According to r2SCAN, D023 hafnium trialuminide (101) (Al termination above Al, Al and Hf and, on the other side, Al termination above Al and Hf) has a mean surface energy γ of 1.88 J/m^2 and an average of the principal surface stresses (mean of both faces, tension positive) of 1.9 N/m.
According to r2SCAN, Fe5CoAl6 (011) (P2/m, #10) (Al termination above Fe, Al and Co and, on the other side, Fe termination above Al and Fe) has a mean surface energy γ of 2.21 J/m^2 and an average of the principal surface stresses (mean of both faces, tension positive) of 1.4 N/m.
According to r2SCAN, PdGa5 (001) (I4/mcm, #140) (Ga termination above 2 Ga and, on the other side, 2 Ga termination above Pd) has a mean surface energy γ of 0.83 J/m^2 and an average of the principal surface stresses (mean of both faces, tension positive) of 1.3 N/m.
At the r2SCAN level, Ti4InN (021) (Cmcm, #63) (a half layer of Ti termination above In and, on the other side, a half layer of Ti termination above Ti and TiN) shows a mean surface energy γ of 1.84 J/m^2 and an average of the principal surface stresses (mean of both faces, tension positive) of 2.2 N/m.
At the r2SCAN level, manganese distannide (100) (I4/mcm, #140) (Mn termination above Sn and, on the other side, Sn termination above Sn) shows a mean surface energy γ of 0.90 J/m^2 and an average of the principal surface stresses (mean of both faces, tension positive) of 0.0 N/m.
At the r2SCAN+rVV10 level, the (110) surface of Ag2CuSnSe4 (I-4) (ending in half a plane of Se over AgSn and, on the other side, ending in half a plane of Se over AgCuSe2) shows a mean surface energy γ of 0.62 J/m^2 and an average of the principal surface stresses (mean of both faces, tension positive) of 0.1 N/m.
At the r2SCAN level, SrMg11Ag (110) (C2/m, #12) (Mg termination above Mg3Ag and, on the other side, Mg termination above SrMg4) shows a mean surface energy γ of 0.76 J/m^2 and an average of the principal surface stresses (mean of both faces, tension positive) of 0.3 N/m.
According to r2SCAN, Ce12Re5C15 (0001) (P-62m, #189) (Ce6Re2C6 termination above Ce6Re3C9 and, on the other side, Ce6Re3C9 termination above Ce6Re2C6) has a mean surface energy γ of 1.13 J/m^2 and an average of the principal surface stresses (mean of both faces, tension positive) of 0.6 N/m.